Simulation summary

r²SCAN+rVV10 run on C6H18O6OsP3S6 in C2/c, 189Os Mössbauer spectroscopy finished: Os IS (vs. 189Ir source) = 1.40 mm/s